{"formula": "Cu₄Ga₃AlSe₈", "sg": "P1", "xc": "DFT-r2SCAN", "unit cell volume [Å³]": 348.2, "number of atoms in the cell": 16, "volume per atom [Å³]": 21.76}
{"formula": "Zr₂CI₂", "sg": "P3̄m1", "xc": "DFT-r2SCAN", "unit cell volume [Å³]": 118.8, "number of atoms in the cell": 5}
{"formula": "Fe₂AuAl", "sg": "P4mm", "xc": "DFT-r2SCAN", "cell volume V [Å³]": 55.00, "number of formula units Z": 1}
{"formula": "CuCrS₂", "sg": "P3̄m1", "xc": "DFT-r2SCAN", "cell volume V [Å³]": 60.40, "number of atoms in the cell": 4}
{"formula": "TaTiSi", "sg": "P6̄2m", "xc": "DFT-r2SCAN", "unit cell volume [Å³]": 141.1, "number of formula units Z": 3}
{"formula": "Ga₆P₅As", "sg": "P3m1", "xc": "DFT-PBEsol", "cell volume (Z = 1) [Å³]": 246.1}
{"formula": "BeFeF₄", "sg": "Cmcm", "xc": "DFT-PBE", "unit cell volume [Å³]": 294.0, "number of atoms in the cell": 24, "volume per atom [Å³]": 12.25}
{"formula": "PbGe₃", "sg": "P4̄m2", "xc": "PET-OMat-S (machine-learned potential)", "unit cell volume (Z = 1) [Å³]": 114.2}